Computed values

| Crystal | Space group | Method | Result |
|---|---|---|---|
| RbAlO2 | I-42d | r2SCAN meta-GGA | cell volume 247.4 Å³; number of atoms in the cell 16 |
| HfTaNbN3 | Imm2 | DFT (PBEsol) | cell volume 129.7 Å³; number of atoms in the cell 12 |
| Cu4GeSe4 | R3m | r2SCAN meta-GGA | cell volume (hexagonal axes, Z = 3) 541.1 Å³ |
| EuMn2CoGa2 | P6/mmm | PBE+U | cell volume (Z = 3) 308.2 Å³ |